First-principles data

We ran HSE06 with spin–orbit coupling on electron carriers in monoclinic ZnIn2SeS3 (P2/m) and found that its maximum PF/τ at 300 K with a Seebeck coefficient of at least 100 μV/K in magnitude is 1.7 ×10¹⁰ W/(m K² s) and its maximum PF/τ at 600 K with a Seebeck coefficient of at least 100 μV/K in magnitude is 14 ×10¹⁰ W/(m K² s).

When rhombohedral Ba7Ti2Nb4O21 (R-3m) (at 600 K) is calculated with DFT-r2SCAN, the phonon thermal conductivity (κph) is 2.0 W m-1 K-1, the isotope-pure lattice thermal conductivity (LTC) is 2.0 W m-1 K-1, the lattice thermal conductivity of a polycrystal with 100 nm grains is 1.8 W m-1 K-1, the lattice contribution to the thermal diffusivity is 0.71 mm²/s, the constant-volume volumetric heat capacity ρc_v is 2.77 MJ/(m³ K) and the heat-capacity-weighted anharmonic linewidth (% of frequency) is 5.4.

When YPd2Au4 (I4/mmm) is calculated with DFT-r2SCAN, the reflectance at 450 nm is 53 %, the reflectance at 550 nm is 52 %, the reflectance at 633 nm is 59 % and the reflectance at 650 nm is 61 %.

When monoclinic PdAu3Ga3 (C2/m) is calculated with DFT-r2SCAN, the hyperbolic spectral bandwidth Δ(ħω) is 0.00 eV and the mean imaginary part of the interband dielectric function from 800 to 2500 nm is 51.

When tetragonal KHBr2 (I4/mcm) is calculated with DFT-HSE06, the theoretical lowest direct band-gap energy E_dir is 5.544 eV and the directionally averaged hole effective mass (harmonic mean) is 1.093 m₀.

When orthorhombic RbAgCdTe2 (Pnma) is calculated with HSE06+D3, the net spin moment is 0.00 μB/atom.

We ran r2SCAN+rVV10 on orthorhombic Sr2US4 (Pbam) and found that its shortest U–S distance is 2.65 Å and its shortest Sr–S distance is 2.97 Å.

When monoclinic Gd2Si4CN6 (P2_1/c) is calculated with DFT-r2SCAN, the theoretical dE_g^dir/d ln V is -3.50 eV, the d ln M/d ln V is 0.02 and the B is 174 GPa.

We ran DFT-HSE06 on tetragonal PbSnTe2 (P4/mmm) and found that its theoretical E_gap is 0.36 eV.

We ran DFT-r2SCAN on monoclinic Ba6Au3P (P2_1/c) and found that its enthalpy of formation is -0.74 eV atom⁻¹.

We ran DFT-r2SCAN on hexagonal YNi3AlB (P6/mmm) and found that its reflectance at 450 nm is 36 %, its reflectance at 550 nm is 44 %, its reflectance at 633 nm is 48 % and its reflectance at 650 nm is 50 %.

We ran PET-OMAD-S (machine-learned potential) on tetragonal Ta8Al (I4/mmm) (-1% biaxial strain in the (001) plane) and found that its lowest zone-centre optic mode frequency (negative when imaginary) is 63.52 cm-1.